Formula & Symmetry & Case & Theory & Remark & Result \\
\hline
La5AuZn4 & P4/mmm & - & DFT-r2SCAN & metallic, and in good metals electrons carry most of the heat & bulk-to-shear modulus ratio 2.08; P-wave velocity V$_{P}$ 3.47 km s⁻¹; transverse speed of sound 1.88 km s⁻¹; average speed of sound 2.10 km s⁻¹; θ$_{Debye}$ 210 K; minimum lattice thermal conductivity κ$_{min}$ 0.45 W m-1 K-1 \\
tetragonal Ag$_{8}$CaIn$_{4}$ & I4/mmm & - & DFT-r2SCAN & - & lightness (L*) 89; a* coordinate in CIELAB color space 1; b* coordinate in CIELAB colour space 6; CIE 1976 a,b chroma 6 \\
rhombohedral ordered BeS$_{0.2}$Te$_{0.8}$ & R3m & ε$_{biax}$ = +2% in the (10-10) plane & DFT-r2SCAN & without LO-TO splitting & highest-frequency Γ mode without LO–TO splitting 561 cm⁻¹ \\
hexagonal BaO$_{3}$Ti & P6$_{3}$/mmc & Cl replacing O, 6h site at (0.52, 0.04, 0.25) & r2SCAN with HSE06 band edges & further charges may be stable; The perfect crystal gains by a distortion that a defect or a carrier set off in another calculation, so it is probably unstable at 0 K, and these numbers are for the undistorted form & number of singly occupied orbitals in the +1 charge state 0.00; number of singly occupied orbitals in the 0 charge state 1 \\
CrSnTaO6 & P-31c & - & r2SCAN+U & - & V$_{zz}$(Ta) 11.6 ×10²¹ V/m²; electric field gradient asymmetry η at the tantalum nucleus 0.00; magnitude of the Ta quadrupole coupling constant 888 MHz; highest Ta NQR frequency 190 MHz; V$_{zz}$(O) 6.85 ×10²¹ V/m²; electric field gradient asymmetry η at the oxygen nucleus 0.93 \\
ZnGeO3 & Pnma & electrons & r2SCAN with spin–orbit coupling & - & maximum power factor divided by relaxation time at 300 K 2.1 ×10¹⁰ W/(m K² s); maximum power factor divided by relaxation time at 600 K 5.7 ×10¹⁰ W/(m K² s); maximum power factor divided by relaxation time at 900 K 10 ×10¹⁰ W/(m K² s) \\
W(110)/TaN-ended ε-Fe2N-type Ta$_{2}$N(11−21) interface & - & - & r2SCAN+rVV10 & - & W$_{sep}$ 4.86 J m⁻²; adhesion energy W$_{ad}$ (capped at twice the metal's surface energy) 4.86 J m⁻²; θ$_{c}$ 76 °; interfacial distance 2.28 Å \\
hexagonal Ge$_{2}$Hf$_{3}$SiTi$_{3}$ & P-62m & - & DFT-PBEsol & - & E$_{f}$ -0.79 eV/atom \\
orthorhombic CHf$_{3}$N$_{2}$ & Immm & - & DFT-r2SCAN & - & density of states at the Fermi level 0.25 per eV per atom \\
monoclinic Cs$_{2}$HgTe$_{6}$U$_{2}$ & C2/m & - & r2SCAN+rVV10 & - & average Bader volume of Cs 40.4 Å3; average Bader volume of Hg 27.1 Å3; average Bader volume of U 23.1 Å3; average Bader volume of Te 47.8 Å3 \\
1L-WSe$_{2}$ contacted by Ta$_{2}$Se & - & - & r2SCAN+rVV10 & - & work per unit area to rigidly separate the interface 0.354 J m⁻²; interlayer distance 3.352 Å; WF of the contact 3.758 eV; vacuum level shift on adding the 2D layer 0.159 eV \\
LaMn2SiN & Cmcm & +0.75% uniaxial strain along [100] & DFT-PBEsol & - & atomic volume 14.4 Å³/atom \\